DFT results

F-43m AlSb(110) on Pm-3m Mg3NF3(100) | r²SCAN+rVV10 with HSE06 band edges | E_v(AlSb) - E_v(Mg3NF3) 3.09 eV | E_c(AlSb) - E_c(Mg3NF3) -0.833 eV
Zr2ZnGa2 [Fdd2] | r2SCAN meta-GGA | ε″ (interband, 0.5 eV) 43 | ε″ (interband, 0.75 eV) 26 | ε″ (interband, 1 eV) 32 | ε″ (interband, 1.25 eV) 28 | ε″ (interband, 1.5 eV) 22 | ε″ (interband, 2 eV) 17
Rb5AuI4 [I4/mmm] | r²SCAN+rVV10 | energy above the convex hull 29 meV per atom | cohesive energy 2.77 eV/atom | ρ 3.98 g/cm³ | E_form (SOC) -1.366 eV/atom
LiV54 [P4/mmm], NM calculation | r2SCAN meta-GGA | formation energy 0.07 eV/atom
Gd11Y5O24 [C2] | r2SCAN meta-GGA | mean atomic volume 15.5 Å3/atom
YAuGe [P63mc] | r2SCAN meta-GGA | axial strain ε_a (%) at a volume strain of 1% 0.19 | Δc/c (%) per 1% ΔV/V 0.62
LiMn(SO4)(OH) [P21/c] | r²SCAN+U | mean on-site force constant Φ_ii of Li 64 N/m | mean on-site force constant Φ_ii of Mn 141 N/m | mean on-site force constant Φ_ii of H 270 N/m | mean on-site force constant Φ_ii of S 1239 N/m | mean on-site force constant Φ_ii of O 361 N/m
Y3Mg3Ir2Al [P-62m] | r2SCAN meta-GGA | ⟨V_Bader⟩(Y) 16.6 Å³ | ⟨V_Bader⟩(Mg) 7.2 Å³ | ⟨V_Bader⟩(Ir) 39.2 Å³ | ⟨V_Bader⟩(Al) 42.9 Å³
Ta2Cr3Si [P63/mmc] | r2SCAN meta-GGA | formation energy -0.28 eV/atom
A15 trivanadium silicide, under uniaxial strain of -1.5% in the [111] direction | PBEsol+DMFT | maximum PM-phase persistent d-shell moment 0.297 μ_B | max. d-shell μ_inst 1.870 μ_B | quasiparticle mass enhancement 1.302
Fr2KInBr6 [Fm-3m] | r²SCAN+rVV10 | EFG tensor eigenvalue V_zz for Fr 0.00 ×10²¹ V/m² | EFG tensor eigenvalue V_zz for K 0.00 ×10²¹ V/m² | EFG tensor eigenvalue V_zz for In 0.00 ×10²¹ V/m² | EFG tensor eigenvalue V_zz for Br 23.3 ×10²¹ V/m² | (V_xx − V_yy)/V_zz at the Br site 0.00 | magnitude of the Br quadrupole coupling constant 174 MHz
Ni11Sb [P-3m1] | DFT (PBEsol) | compression modulus 214 GPa